Calculations on Na3InI3Cl3 (space group P1, #1) with r2SCAN yield a unit-cell volume of 313.8 Å³, a number of formula units Z of 1 and a volume per atom of 31.38 Å³.
Calculations on SnSiC2 (space group R3m, #160) with PBE+D3 yield a unit-cell volume (hexagonal axes) of 166.7 Å³ and a number of atoms in the cell of 12.
Calculations on Ca3W2O9 (space group R-3c, #167) with HSE06 yield a unit-cell volume (hexagonal axes, 84 atoms) of 1010 Å³.
With LDA, we obtain for NpCuSe2 (space group P2_1/c, #14) a unit-cell volume (Z = 4) of 311.7 Å³.
Calculations on α-GaN with r2SCAN yield a unit-cell volume of 45.48 Å³ and a number of atoms in the cell of 4.
Calculations on CaRhSiN (space group P4/nmm, #129) with r2SCAN yield a unit-cell volume (Z = 2) of 125.0 Å³ and a volume per atom of 15.63 Å³.
With PBEsol, we obtain for In4CdS3 (space group P2/c, #13) a unit-cell volume (16 atoms) of 366.3 Å³ and a volume per atom of 22.89 Å³.
Calculations on CdGePBi (space group I2_12_12_1, #24) with AM05 yield a unit-cell volume of 443.9 Å³ and a number of formula units Z of 4.
With LDA, we obtain for Zn3Mn (space group Pm-3m, #221) (remark: not the ground state) a unit-cell volume of 48.87 Å³ and a number of formula units Z of 1.
Calculations on CoSi (space group Pnma, #62) with HSE06 yield a unit-cell volume of 89.10 Å³ and a number of atoms in the cell of 8.
Calculations on cubic Cs2NaFeF6 (space group Fm-3m) with BLYP yield a unit-cell volume (40 atoms) of 703.7 Å³.
With PET-OMat-S (machine-learned potential), we obtain for Ru4Rh2NiAl7 (space group C2/m, #12) a unit-cell volume (28 atoms) of 372.2 Å³.
Calculations on kesterite Cu2ZnSiTe4 with HSEsol yield a unit-cell volume of 416.0 Å³ and a number of atoms in the cell of 16.
Calculations on Ge3Sn6C (space group R3m, #160) with r2SCAN yield a unit-cell volume (hexagonal axes) of 824.5 Å³ and a number of atoms in the cell of 30.
With r²SCAN+D4, we obtain for Hf3Te2 (space group I4/mmm, #139) a unit-cell volume of 251.8 Å³ and a number of formula units Z of 2.
Calculations on Ba2ZnSn (space group P21/m) with r2SCAN yield a unit-cell volume of 306.0 Å³, a number of atoms in the cell of 8 and a volume per atom of 38.25 Å³.
With rMS-RPBEl, we obtain for YTiP2 (space group R-3m, #166) a unit-cell volume (hexagonal axes) of 226.9 Å³ and a number of atoms in the cell of 12.
Calculations on 3R-MoTe2 (space group R3m, #160) with LDA yield a unit-cell volume (hexagonal axes, 9 atoms) of 215.3 Å³.
With EAM (force field), we obtain for AuAl (space group P213) a unit-cell volume of 139.9 Å³ and a number of formula units Z of 4.
With LDA, we obtain for 4Hb-TaS2 (space group P63/mmc) a unit-cell volume (12 atoms) of 213.2 Å³.
With r2SCAN, we obtain for SiO2 (space group I-43m, #217) a unit-cell volume of 677.5 Å³ and a number of atoms in the cell of 36.
With HSE06, we obtain for Ba2SrTlO (space group P4/mmm, #123) a unit-cell volume (Z = 1) of 159.1 Å³ and a volume per atom of 31.81 Å³.
Calculations on BaSnN3 (space group Pm-3m) with LDA yield a unit-cell volume (Z = 1) of 73.57 Å³.
With PBEsol, we obtain for BaPtAuBiSb (space group P21/m) a unit-cell volume of 256.4 Å³, a number of atoms in the cell of 10 and a volume per atom of 25.64 Å³.